Calculated properties

Crystal; Space group; Method; Result
Na2Hf2As2O; I4/mmm; r²SCAN; "unit-cell volume (Z = 2) 283.1 Å³; volume per atom 20.22 Å³"
Ru4Te7Se; R3; r²SCAN+rVV10; "unit-cell volume (hexagonal axes) 774.0 Å³; number of formula units Z 3; volume per atom 21.50 Å³"
Ti3Mg2; R-3m; MACE-MPA-0 (machine-learned potential); "unit-cell volume (hexagonal axes) 284.4 Å³; number of atoms in the cell 15; volume per atom 18.96 Å³"
CuMg9O10; C2/m; r²SCAN; unit-cell volume (40 atoms) 372.4 Å³
CdHg3ZnTe5; Imm2; PET-OMAD-S+D3(BJ) (machine-learned potential); "unit-cell volume 638.3 Å³; number of formula units Z 2; volume per atom 31.91 Å³"
HgTe; P6422; MACE-MPA-0 (machine-learned potential); unit-cell volume (6 atoms) 193.4 Å³
AgNiIn4; I422; SevenNet-l3i5 (machine-learned potential); unit-cell volume (Z = 2) 250.4 Å³
α-CO; P213; BEEF-vdW; "unit-cell volume 181.2 Å³; number of atoms in the cell 8"
Mo4SeTe7; P3m1; rVV10; unit-cell volume (12 atoms) 310.5 Å³
AlTaC2; P63mc; LDA; "unit-cell volume (Z = 2) 100.7 Å³; volume per atom 12.58 Å³"
Mg2ZnF6; P42/mnm; r²SCAN; "unit-cell volume 199.4 Å³; number of atoms in the cell 18; volume per atom 11.08 Å³"
TiWAl; P-6m2; rev-vdW-DF2; "unit-cell volume 47.26 Å³; number of formula units Z 1; volume per atom 15.75 Å³"